formula	space group	system	method	remark	result
La₄CoFeTi₂Ge₂N₆	P-4m2, no. 115	-	DFT-PBEsol	-	bulk modulus B_0 122 GPa
Sc₆Si₂BiSe₃	C2/m, no. 12	-	DFT-r2SCAN	-	elastic tensor component C44 65.3 GPa; elastic tensor component C55 43.2 GPa; elastic tensor component C66 41.9 GPa; elastic tensor component C15 7.8 GPa; elastic tensor component C25 -4.8 GPa; elastic tensor component C35 -6.0 GPa
Pr₃Os₂O₁₀	C2/m, no. 12	-	DFT-HSE06	4f levels left out	theoretical E_g 0.00 eV
AgCoInF6	P-31c	-	r²SCAN+U	-	EFG tensor eigenvalue V_zz for In 6.32 ×10²¹ V/m²; quadrupole asymmetry parameter for indium 0.00; In quadrupolar coupling constant C_Q (absolute value) 118 MHz; highest NQR transition frequency for In 19.7 MHz; EFG tensor eigenvalue V_zz for F -7.39 ×10²¹ V/m²; quadrupole asymmetry parameter for fluorine 0.60
Ba₂MgP₂	Ibam, no. 72	free holes	HSE06+SOC	-	largest ratio of power factor to scattering time at room temperature with a thermopower of at least 100 μV/K in magnitude 11 ×10¹⁰ W/(m K² s)
SrCa₂Zn₂Si₂(11-20) slab	R-3m, no. 166	4.2 Å thick film	DFT-r2SCAN	-	work function 2.92 eV
C₉H₁₀NO₉Tb	P-1, no. 2	-	r²SCAN+rVV10	-	hole effective mass at 10° from the b axis 44 m₀
Mg₂CdZnSe₄	I-42m, no. 121	Li replacing Zn	r²SCAN+rVV10 with HSE06 band edges	-	free-to-bound emission linewidth at room temperature (electron capture in charge state 0) 0.43 eV
CeTcH₄	Ama2, no. 40	-	DFT-r2SCAN	-	effective mass of holes in the c direction 12 m₀; b-axis hole mass m_h,b 48 m₀
Y₄Bi₂AsTe	P2/m, no. 10	-	r²SCAN+rVV10	-	density of states at the Fermi energy including spin-orbit interaction 0.27 per eV per atom
Ca3CuAg	P21/m	-	DFT-r2SCAN	-	median phonon energy weighted by contribution to the resistivity at 77 K 8.1 meV
K₂Tl₂PtO₆	C2/m, no. 12	-	DFT-r2SCAN	-	density of states effective mass for electrons 0.64 m₀; effective density of states in the conduction band at room temperature 1.3e+19 cm⁻³; energy separation to the next conduction band 1.79 eV; effective hole mass 2.7 m₀; density-of-states mass m_d* for holes 4.8 m₀; effective density of states in the valence band at room temperature 2.6e+20 cm⁻³